Crystal & Space group & Theory & Result \\
\hline
ZnPtSbO₆ & #163 & r²SCAN & nearest-neighbour bond length d(Pt–O) 1.98 angstrom; nearest-neighbour bond length d(Sb–O) 2.00 angstrom; nearest-neighbour bond length d(Zn–O) 2.13 angstrom \\
Hf₂ZrTaN₄ (hafnium zirconium tantalum nitride) & #10 & r²SCAN & nearest-neighbour bond length d(Hf–N) 2.22 angstrom; nearest-neighbour bond length d(Ta–N) 2.26 angstrom; nearest-neighbour bond length d(Zr–N) 2.28 angstrom \\
NbOIBr & #5 & r2SCAN+rVV10 & nearest-neighbour bond length d(Nb–O) 1.83 angstrom; nearest-neighbour bond length d(Nb–Br) 2.59 angstrom; nearest-neighbour bond length d(Nb–I) 2.88 angstrom \\
Ba₂LaAlSe₅ (barium lanthanum aluminum selenide) & #36 & r2SCAN+rVV10 & nearest-neighbour bond length d(Al–Se) 2.33 angstrom; nearest-neighbour bond length d(La–Se) 2.88 angstrom; nearest-neighbour bond length d(Ba–Se) 3.23 angstrom \\
intermetallic MnCu₅Au₄ & #12 & r²SCAN & nearest-neighbour bond length d(Cu–Au) 2.61 angstrom; nearest-neighbour spacing d(Cu–Cu) 2.66 angstrom; nearest-neighbour bond length d(Mn–Cu) 2.71 angstrom \\
Cs3AsSe4 & Pnma & r2SCAN+rVV10 & nearest-neighbour bond length d(As–Se) 2.32 angstrom; nearest-neighbour bond length d(Cs–Se) 3.50 angstrom \\
C12H11HgI2N3O2 & P-1 & r2SCAN+rVV10 & nearest-neighbour bond length d(N–H) 1.01 angstrom; nearest-neighbour bond length d(C–H) 1.08 angstrom; nearest-neighbour bond length d(C–O) 1.23 angstrom; nearest-neighbour bond length d(C–N) 1.33 angstrom; nearest-neighbour bond length d(Hg–N) 2.51 angstrom; nearest-neighbour bond length d(Hg–I) 2.66 angstrom \\
Mn₂ZrTe₄ (manganese zirconium telluride) & #12 & r2SCAN+rVV10 & nearest-neighbour bond length d(Mn–Te) 2.77 angstrom; nearest-neighbour bond length d(Zr–Te) 2.87 angstrom \\
intermetallic MnNi₃Zn₂ & #123 & r²SCAN & nearest-neighbour bond length d(Ni–Zn) 2.48 angstrom; nearest-neighbour bond length d(Mn–Ni) 2.50 angstrom \\
ZrMn₂CP & #63 & r²SCAN & nearest-neighbour bond length d(Mn–C) 1.85 angstrom; nearest-neighbour bond length d(Mn–P) 2.30 angstrom; nearest-neighbour bond length d(Zr–C) 2.44 angstrom \\
intermetallic Tm₆Cu₁₆Al₇ & #225 & r²SCAN & nearest-neighbour bond length d(Cu–Al) 2.48 angstrom; nearest-neighbour bond length d(Tm–Cu) 2.90 angstrom \\
Cd₂Sn₂SbP₃ & #5 & r2SCAN+rVV10 & nearest-neighbour bond length d(Sn–P) 2.52 angstrom; nearest-neighbour bond length d(Cd–P) 2.56 angstrom; nearest-neighbour bond length d(Sn–Sb) 2.77 angstrom \\
Tl2AgIrCl6 & Fm-3m & r2SCAN+rVV10 & nearest-neighbour bond length d(Ir–Cl) 2.35 angstrom; nearest-neighbour bond length d(Ag–Cl) 2.62 angstrom; nearest-neighbour bond length d(Tl–Cl) 3.51 angstrom \\
intermetallic ScMo₂Al & #216 & r²SCAN & nearest-neighbour spacing d(Mo–Mo) 2.78 angstrom; nearest-neighbour bond length d(Sc–Al) 2.78 angstrom; nearest-neighbour bond length d(Sc–Mo) 2.78 angstrom \\
(NH4)2HgCl4·H2O & Pbam & r2SCAN+rVV10 & nearest-neighbour bond length d(H–O) 0.98 angstrom; nearest-neighbour bond length d(N–H) 1.02 angstrom; nearest-neighbour bond length d(H–Cl) 2.16 angstrom; nearest-neighbour bond length d(Hg–Cl) 2.42 angstrom \\
NpTiS₃ (neptunium titanium sulfide) & #62 & r²SCAN & nearest-neighbour bond length d(Ti–S) 2.38 angstrom; nearest-neighbour bond length d(Np–S) 2.92 angstrom \\
intermetallic LaRhSn₃ & #10 & r²SCAN & nearest-neighbour bond length d(Rh–Sn) 2.56 angstrom; nearest-neighbour bond length d(La–Sn) 3.44 angstrom \\
CsTlPuSe₃ (cesium thallium plutonium selenide) & #11 & r2SCAN+rVV10 & nearest-neighbour bond length d(Pu–Se) 2.71 angstrom; nearest-neighbour bond length d(Tl–Se) 2.98 angstrom; nearest-neighbour bond length d(Cs–Se) 3.50 angstrom \\
NaCrPuO₆ (sodium chromium plutonium oxide) & #15 & r2SCAN+U & nearest-neighbour bond length d(Cr–O) 1.63 angstrom; nearest-neighbour bond length d(Pu–O) 1.79 angstrom; nearest-neighbour bond length d(Na–O) 2.33 angstrom \\
LiMn₃F₇ (lithium manganese fluoride) & #63 & r2SCAN+U & nearest-neighbour bond length d(Li–F) 1.98 angstrom; nearest-neighbour bond length d(Mn–F) 2.14 angstrom \\
intermetallic Sc₂HfZr₄Ti & #123 & r²SCAN & nearest-neighbour bond length d(Sc–Zr) 3.16 angstrom; nearest-neighbour bond length d(Zr–Ti) 3.16 angstrom; nearest-neighbour bond length d(Sc–Hf) 3.18 angstrom \\
C₈H₇IO & #9 & r2SCAN+rVV10 & nearest-neighbour bond length d(C–H) 1.08 angstrom; nearest-neighbour bond length d(C–O) 1.23 angstrom; nearest-neighbour spacing d(C–C) 1.39 angstrom; nearest-neighbour bond length d(C–I) 2.09 angstrom \\
intermetallic Zr₆RhCu₅ & #65 & r²SCAN & nearest-neighbour bond length d(Zr–Cu) 2.80 angstrom; nearest-neighbour bond length d(Zr–Rh) 2.82 angstrom \\
Y₂AlSi₂ (yttrium aluminum silicide) & #127 & r²SCAN & nearest-neighbour spacing d(Si–Si) 2.39 angstrom; nearest-neighbour bond length d(Al–Si) 2.72 angstrom; nearest-neighbour bond length d(Y–Si) 2.89 angstrom \\
tetragonal Ru₂Sn₃ & - & r²SCAN & nearest-neighbour bond length d(Ru–Sn) 2.58 angstrom \\
Gd6Co2Al & Immm & r²SCAN & nearest-neighbour spacing d(Co–Co) 2.20 angstrom; nearest-neighbour bond length d(Gd–Co) 2.79 angstrom; nearest-neighbour bond length d(Gd–Al) 3.07 angstrom \\
MnNb3O8 & Cm & r2SCAN+U & nearest-neighbour bond length d(Nb–O) 1.77 angstrom; nearest-neighbour bond length d(Mn–O) 2.01 angstrom \\
Ti₄Sb₂AsP & #164 & r²SCAN & nearest-neighbour bond length d(Ti–P) 2.46 angstrom; nearest-neighbour bond length d(Ti–As) 2.53 angstrom; nearest-neighbour bond length d(Ti–Sb) 2.81 angstrom \\
LiPaVS₄ (lithium protactinium vanadium sulfide) & #74 & r²SCAN & nearest-neighbour bond length d(Li–S) 2.44 angstrom; nearest-neighbour bond length d(V–S) 2.51 angstrom; nearest-neighbour bond length d(Pa–S) 2.60 angstrom \\
La₄Ag₂S (lanthanum silver sulfide) & #12 & r²SCAN & nearest-neighbour bond length d(La–S) 2.87 angstrom; nearest-neighbour spacing d(Ag–Ag) 2.95 angstrom \\
Rb3Tl3GeI8 & R-3m & r2SCAN+rVV10 & nearest-neighbour bond length d(Ge–I) 3.05 angstrom; nearest-neighbour bond length d(Tl–I) 3.48 angstrom; nearest-neighbour bond length d(Rb–I) 3.58 angstrom \\
W2Co3Pt4 & C2/m & r²SCAN & nearest-neighbour bond length d(W–Co) 2.55 angstrom; nearest-neighbour bond length d(Co–Pt) 2.60 angstrom \\